Computed values

At the r²SCAN+rVV10 level, KHgInCl₆ (P-31c) shows a nearest neighbours (In–Cl) of 2.53 Å, a nearest neighbours (Hg–Cl) of 2.67 Å and a nearest neighbours (K–Cl) of 3.08 Å.

At the r2SCAN level, RbSbBrF₃ (P-1) shows a nearest neighbours (Sb–F) of 1.96 Å, a nearest neighbours (Rb–F) of 2.82 Å and a nearest neighbours (Sb–Br) of 3.07 Å.

According to r2SCAN, Mg₆Pt₅Zn (P2/m) has a nearest neighbours (Mg–Pt) of 2.70 Å and a nearest neighbours (Mg–Zn) of 2.78 Å.

At the r²SCAN+rVV10 level, C₂₂H₁₂N₂O₂S (P-1) shows a nearest neighbours (C–H) of 1.08 Å, a nearest neighbours (C–N) of 1.30 Å, a nearest neighbours (C–C) of 1.37 Å and a nearest neighbours (O–S) of 1.44 Å.

According to r²SCAN+rVV10, SrCaHgAs₂ (Cmc2₁) has a nearest neighbours (Hg–As) of 2.68 Å, a nearest neighbours (Ca–As) of 2.93 Å and a nearest neighbours (Sr–As) of 3.11 Å.

At the r2SCAN level, Ga₅Al (I4/mcm) shows a nearest neighbours (Ga–Ga) of 2.63 Å and a nearest neighbours (Ga–Al) of 2.73 Å.

At the r²SCAN+rVV10 level, CsPbAlTe₃ (Cmcm) shows a nearest neighbours (Al–Te) of 2.59 Å, a nearest neighbours (Pb–Te) of 3.17 Å and a nearest neighbours (Cs–Te) of 3.85 Å.

At the r²SCAN+rVV10 level, Cs3Hg2Cl2F5 (I4/mmm) shows a nearest neighbours (Hg–F) of 2.23 Å, a nearest neighbours (Hg–Cl) of 2.52 Å and a nearest neighbours (Cs–F) of 3.08 Å.

According to r2SCAN, Rh2Cd5 (Pbam) has a nearest neighbours (Rh–Cd) of 2.75 Å.

At the r2SCAN level, UNi4Sn (F-43m) shows a nearest neighbours (Ni–Ni) of 2.46 Å, a nearest neighbours (Ni–Sn) of 2.91 Å and a nearest neighbours (U–Ni) of 2.91 Å.

At the r2SCAN level, Ti₆NiSb₂ (P-62m) shows a nearest neighbours (Ti–Ni) of 2.44 Å and a nearest neighbours (Ti–Sb) of 2.82 Å.

According to r2SCAN, TiMo3 (P21/m) has a nearest neighbours (Mo–Mo) of 2.67 Å and a nearest neighbours (Ti–Mo) of 2.71 Å.

At the r2SCAN level, MgTi2In2 (P4/mbm) shows a nearest neighbours (Ti–In) of 2.79 Å and a nearest neighbours (Mg–In) of 3.00 Å.

At the r²SCAN+U level, Ti₁₅VO₂₄ (P1) shows a nearest neighbours (Ti–O) of 1.89 Å and a nearest neighbours (V–O) of 2.09 Å.

According to r²SCAN+rVV10, C₁₁H₁₂ClFN₂O₂ (P-1) has a nearest neighbours (H–N) of 1.01 Å, a nearest neighbours (C–H) of 1.08 Å, a nearest neighbours (C–O) of 1.22 Å, a nearest neighbours (C–F) of 1.35 Å, a nearest neighbours (C–N) of 1.35 Å and a nearest neighbours (C–C) of 1.38 Å.

At the r2SCAN level, Cs₂CdV₂O₆Cl₂ (Cm) shows a nearest neighbours (V–O) of 1.62 Å, a nearest neighbours (Cd–O) of 2.20 Å, a nearest neighbours (Cd–Cl) of 2.63 Å and a nearest neighbours (Cs–O) of 3.14 Å.

According to r2SCAN, NbVFe (Imma) has a nearest neighbours (V–Fe) of 2.47 Å and a nearest neighbours (Nb–Fe) of 2.88 Å.

According to r²SCAN+rVV10, C₂₂H₃₂MnN₁₂O₁₀ (P-1) has a nearest neighbours (O–H) of 0.98 Å, a nearest neighbours (C–H) of 1.08 Å, a nearest neighbours (C–O) of 1.23 Å, a nearest neighbours (N–N) of 1.31 Å, a nearest neighbours (C–N) of 1.33 Å and a nearest neighbours (C–C) of 1.38 Å.

At the r²SCAN+rVV10 level, FrLa2AgS4 (Cmcm) shows a nearest neighbours (Ag–S) of 2.53 Å, a nearest neighbours (La–S) of 2.87 Å and a nearest neighbours (Fr–S) of 3.43 Å.

According to r2SCAN, Cs₂YHg₃F₁₂ (R-3m) has a nearest neighbours (Y–F) of 2.17 Å, a nearest neighbours (Hg–F) of 2.19 Å and a nearest neighbours (Cs–F) of 3.05 Å.

According to r2SCAN, AgVO₃ (silver metavanadate) (P2₁/m) has a nearest neighbours (V–O) of 1.66 Å and a nearest neighbours (Ag–O) of 2.31 Å.

At the r2SCAN level, CaRuIrAs₂ (I-4m2) shows a nearest neighbours (Ir–As) of 2.43 Å, a nearest neighbours (Ru–As) of 2.43 Å and a nearest neighbours (Ca–As) of 3.26 Å.

At the r2SCAN level, SrCa₄InAl₅ (P-6m2) shows a nearest neighbours (Al–Al) of 2.69 Å, a nearest neighbours (Sr–Al) of 3.16 Å, a nearest neighbours (Sr–In) of 3.25 Å and a nearest neighbours (Ca–Al) of 3.27 Å.

According to r2SCAN, Sr₂RuRh₃Si₄ (P-4m2) has a nearest neighbours (Rh–Si) of 2.36 Å, a nearest neighbours (Ru–Si) of 2.36 Å and a nearest neighbours (Sr–Si) of 3.28 Å.

At the r2SCAN level, Li₂BeCl₄ (I-42m) shows a nearest neighbours (Be–Cl) of 2.03 Å and a nearest neighbours (Li–Cl) of 2.38 Å.

According to r²SCAN+rVV10, Cs₂Ag₂BaI₆ (C2/m) has a nearest neighbours (Ag–I) of 2.72 Å, a nearest neighbours (Ba–I) of 3.38 Å and a nearest neighbours (Cs–I) of 3.82 Å.

According to r²SCAN+rVV10, KAgZrSe3 (P21/m) has a nearest neighbours (Ag–Se) of 2.59 Å, a nearest neighbours (Zr–Se) of 2.65 Å and a nearest neighbours (K–Se) of 3.26 Å.

According to r2SCAN, Mg₃RhIn (C2/m) has a nearest neighbours (Mg–Rh) of 2.65 Å and a nearest neighbours (Rh–In) of 2.66 Å.

According to r²SCAN+U, CuCr(PO₄)₂ (P2₁/m) has a nearest neighbours (P–O) of 1.51 Å, a nearest neighbours (Cu–O) of 1.89 Å and a nearest neighbours (Cr–O) of 1.91 Å.

According to r²SCAN+rVV10, Ag5UCl12 (P-1) has a nearest neighbours (Ag–Cl) of 2.52 Å and a nearest neighbours (U–Cl) of 2.52 Å.

According to r²SCAN+rVV10, C9H6Cl4N4O2 (P-1) has a nearest neighbours (H–N) of 1.01 Å, a nearest neighbours (C–H) of 1.08 Å, a nearest neighbours (C–O) of 1.22 Å, a nearest neighbours (C–C) of 1.34 Å, a nearest neighbours (C–N) of 1.35 Å and a nearest neighbours (C–Cl) of 1.68 Å.

According to r²SCAN+rVV10, CsPbVSe₄ (P2₁/m) has a nearest neighbours (V–Se) of 2.26 Å, a nearest neighbours (Pb–Se) of 3.00 Å and a nearest neighbours (Cs–Se) of 3.56 Å.